DFT results

Au₂CaSb₂Sr [Cm, no. 8] / r²SCAN (remark: doubtful: the cell and its end members may not have kept one structure) / alloy formation enthalpy from the P6̄m2 parent compounds SrAuSb and CaAuSb 6.935 meV/atom